intermetallic La3Zn4Ga2 in C2/m, No. 12
functional: r²SCAN
average La Bader charge: 1.41 e
average Zn Bader charge: -0.57 e
average Ga Bader charge: -0.97 e

Fr2O in R-3m
functional: r²SCAN+rVV10
average Fr Bader charge: 0.71 e
average O Bader charge: -1.43 e